Task: estimate the r2SCAN meta-GGA result for SnV₄C₂Se(112̄0) [P6̄m2] (7.7 Å film).
Answer: E_surf 1.9 J/m^2

Q: What does DFT (PBEsol) give for Sc₂RbCl₇ [Cmmm] (-1.5% biaxial strain in the (001) plane)?
A: The frequency of the lowest Γ-point optical mode (negative values denote imaginary frequencies) is 34.49 cm-1, the mean electronic dielectric constant ε_∞ is 3.839 and the zero-frequency electronic refractive index (directional average) is 1.959.

Q: What does r²SCAN with HSE06 band edges give for Bi vacancy in BiScO3 [Pnma] (site 4c at 0.11 0.25 0.19, in the growth that favours it most) (remark: The perfect crystal gains by a distortion that a defect or a carrier set off in another calculation, so it is probably unstable at 0 K, and these numbers are for the undistorted form)?
A: The defect formation energy at mid-gap is 1.08 eV.

Task: estimate the r2SCAN meta-GGA result for GaTi₂HfC [P4/mmm].
Answer: volume scaling exponent of the magnetic moment 5.04 and bulk modulus (K) 155 GPa

Q: What does r²SCAN+U give for NpCe₃O₈ [R3̄m]?
A: The net spin moment is 0.2 Bohr magnetons per atom.

Q: What does r²SCAN+U give for BaNpHfO6 [P-31c]?
A: The formation energy relative to the convex hull is 88 meV/atom and the density is 7.02 g/cm3.

Q: What does r²SCAN+rVV10 give for I41md TaP(001) on F-43m CdTe(100)?
A: The shortest nearest-neighbor distance across the interface is 2.86 Å.

Task: estimate the DFT (PBEsol) result for Ga₂Zn₂SrBa₂ [R3̄m] (remark: without LO-TO splitting).
Answer: highest phonon wavenumber at q = 0 (without LO–TO splitting) 170 cm-1

Task: estimate the DFT (PBEsol) result for W₄Al [I4/m].
Answer: mean atomic volume 15 Å^3/atom

Q: What does r2SCAN meta-GGA give for SnInMg₆ [P4/mmm]?
A: The R at λ = 450 nm is 77 %, the R at λ = 550 nm is 78 %, the R at λ = 633 nm is 77 % and the R at λ = 650 nm is 76 %.

Q: What does r2SCAN meta-GGA give for Ra2UO3N [Immm]?
A: The atomization energy per atom is 5.85 eV per atom, the density is 9.18 g/cm3 and the formation enthalpy with spin-orbit coupling is -2.769 eV per atom.

Q: What does DFT (PBEsol) give for ordered Ga₀.₅Al₀.₅BN₂ [R3m] (-1% biaxial strain in the (0001) plane)?
A: The frequency of the lowest Γ-point optical mode (negative values denote imaginary frequencies) is 118.0 cm-1, the orientation-averaged phonon thermal conductivity at room temperature is 43.26 W/m-K, the lattice thermal conductivity perpendicular to the c axis at room temperature is 53.31 W/m-K and the isotropic average of the lattice thermal conductivity tensor at room temperature in the absence of isotopic disorder is 45.35 W/m-K.

Task: estimate the PBE0 result for the Li(Al)–Ca(Al) pair in 2H-AlN (remark: the host may rearrange around Ca_Al–Li_Al(+1)).
Answer: E_b for Ca(Al)⁰ + Li(Al)¹⁺ → (Ca(Al)-Li(Al))¹⁺ (energy cost of separating the pair) 1.30 eV

Task: estimate the r2SCAN meta-GGA result for Pt₅Sb₂ [C2/c].
Answer: unscreened plasma frequency 3.21 eV, Fermi velocity v_F (rms) 4.01 ×10⁵ m/s, ρ·λ 21.0 ×10⁻¹⁶ Ω m², lowest plasma frequency ω_p 2.82 eV, max. plasma freq. 3.53 eV and electrical resistivity times electron mean free path (ρ·λ) for transport along the best axis 17.7 ×10⁻¹⁶ Ω m²

Q: What does PET-OMat-S (machine-learned potential) give for Ta₂AlLaO₈ [Imm2]?
A: The frequency of the lowest Γ-point optical mode (negative values denote imaginary frequencies) is 33.61 cm-1.

Q: What does r2SCAN meta-GGA give for Rh₂CoMgC [P4/mmm]?
A: The optical dielectric constant (real part, 633 nm) is -5.8 and the imaginary relative permittivity (2nk) at 633 nm is 27.

Q: What does r2SCAN meta-GGA give for SrBaRbO₆Br [R3m] (on the lattice of RbBaSrO6I)?
A: The frequency of the lowest Γ-point optical mode (negative values denote imaginary frequencies) is 65.84 cm-1, the mean electronic dielectric constant ε_∞ is 3.161 and the zero-frequency electronic refractive index (directional average) is 1.778.

Q: What does HSE06 hybrid DFT give for In₃AsP₂ [Cc]?
A: The computed band-gap energy is 1.1 eV.

Task: estimate the r2SCAN meta-GGA result for Li4Mg2GeSi3Te4S8 [P1].
Answer: mean atomic volume 24 Å^3/atom

Q: What does HSE06 hybrid DFT give for ZnSrBr₄ [I4₁/a]?
A: The computed band-gap energy is 4.7 eV.

Task: estimate the r²SCAN + spin-orbit coupling result for holes in RbLu(SO4)2 [P2/c] (remark: The holes are so heavy that they may hop rather than move in bands, which the calculation assumes).
Answer: Seebeck coefficient at room temperature and a carrier concentration of 1e+18 cm⁻³ 791 uV/K, Seebeck coefficient at room temperature and a carrier concentration of 1e+19 cm⁻³ 592 uV/K, Seebeck coefficient at room temperature and a carrier concentration of 1e+20 cm⁻³ 394 uV/K and Seebeck coefficient at room temperature and a carrier concentration of 1e+21 cm⁻³ 200 uV/K

Q: What does r2SCAN meta-GGA give for Mn₂LaGeN [Cmcm]?
A: The Weiss temperature is -1930 K.

Task: estimate the DFT (PBEsol) result for ordered Nb₃Al₀.₅Ga₀.₅ [Pm3̄].
Answer: mean atomic volume 17 Å^3/atom

Task: estimate the SCAN result for α-GeTe (+3% uniaxial strain along [11-20], other dimensions held).
Answer: computed smallest valence-to-conduction band gap at the same k-point 0.813 eV